formula, space group, method, result
Bi6HfO16P2, "C2, #5", DFT-r2SCAN, stiffness matrix element C46 1.8 GPa
GaLi2Pd, "F-43m, #216", DFT-r2SCAN, stiffness matrix element C11 90.9 GPa; stiffness matrix element C12 67.0 GPa; stiffness matrix element C44 54.9 GPa